crystal; symmetry; method; result
La4Ag3Ga2; P-3m1; r2SCAN meta-GGA; volume of the unit cell (9 atoms) 234.2 Å³
Na2CeUS4; P2/m; r2SCAN meta-GGA; "cell volume V 196.0 Å³; number of atoms in the cell 8"